Computed values

compound; symmetry; system; functional; remark; result
Li4GeO4; Cmcm; (221) surface, ending in half a plane of Li over Li, 2 O (out of LiO2), Li (out of LiO2), O, Li, GeO, half a plane of Li and GeO; r2SCAN; -; "energy of occupied surface states above the valence band maximum 0.15 eV; unoccupied surface-state depth (Ec − Ess) 0.75 eV; tensile surface stress τ averaged over in-plane directions 0.1 N/m"
strontium germanate(010) surface; P-1, No. 2; terminated by 3 O, with 2 Sr beneath; r2SCAN; -; "energy of occupied surface states above the valence band maximum 0.14 eV; tensile surface stress τ averaged over in-plane directions 0.0 N/m"
yttrium indium oxide(001) surface; Pnma, No. 62; terminated by 2 O, with O beneath; r2SCAN; -; "energy of occupied surface states above the valence band maximum 0.21 eV; unoccupied surface-state depth (Ec − Ess) 0.70 eV; tensile surface stress τ averaged over in-plane directions 2.4 N/m"
potassium oxopentachloromolybdate(V); Pnma, No. 62; (100)-oriented surface, terminated by half a plane of O2Cl2, with Mo, 2 Cl, 2 K, Cl, 2 Cl, Cl, 2 K, 2 Cl, Mo and O2Cl2 beneath; r2SCAN+rVV10; -; "energy of occupied surface states above the valence band maximum 0.22 eV; tensile surface stress τ averaged over in-plane directions 0.0 N/m"
H-type La2Si2O7; P-1; (010) surface, ending in O over SiO; r2SCAN; -; "energy of occupied surface states above the valence band maximum 0.37 eV; unoccupied surface-state depth (Ec − Ess) 0.53 eV; tensile surface stress τ averaged over in-plane directions 1.9 N/m"
scandium vanadium oxide ScV3O9; C2/c, No. 15; (100)-oriented surface, terminated by half a plane of Sc, with O beneath; r2SCAN; -; "energy of occupied surface states above the valence band maximum 0.35 eV; tensile surface stress τ averaged over in-plane directions -0.2 N/m"
PbSb2O6-type SrSb2O6; P-31m; (10-10) surface, ending in half a plane of SrO2 over Sb; r2SCAN; -; "energy of occupied surface states above the valence band maximum 0.74 eV; unoccupied surface-state depth (Ec − Ess) 0.13 eV; tensile surface stress τ averaged over in-plane directions 0.2 N/m"
copper cobalt oxide CuCoO3; R-3, No. 148; (01-12)-oriented surface, terminated by 2 O, with CuCo beneath; r2SCAN+U; -; "energy of occupied surface states above the valence band maximum 0.18 eV; unoccupied surface-state depth (Ec − Ess) 0.54 eV; tensile surface stress τ averaged over in-plane directions 3.6 N/m"
tetragonal double perovskite strontium zinc tungstate(100) surface; -; O-terminated, with O beneath; r2SCAN; -; "energy of occupied surface states above the valence band maximum 0.46 eV; tensile surface stress τ averaged over in-plane directions 0.8 N/m"
Sr4Ti5Si4O22(20-1) surface; C2/m, No. 12; terminated by half a plane of Ti, with 2 O beneath; r2SCAN; -; "energy of occupied surface states above the valence band maximum 0.27 eV; tensile surface stress τ averaged over in-plane directions 1.0 N/m"
double perovskite Nd2CoMnO6(111) surface; -; O-terminated, with 3 O beneath; r2SCAN+U; 4f levels left out; "energy of occupied surface states above the valence band maximum 0.25 eV; unoccupied surface-state depth (Ec − Ess) 0.50 eV; tensile surface stress τ averaged over in-plane directions 1.8 N/m"
copper tungstate(221) surface; P-1, No. 2; terminated by half a plane of O, with half a plane of O and CuO beneath; r2SCAN; -; "energy of occupied surface states above the valence band maximum 0.27 eV; tensile surface stress τ averaged over in-plane directions 0.9 N/m"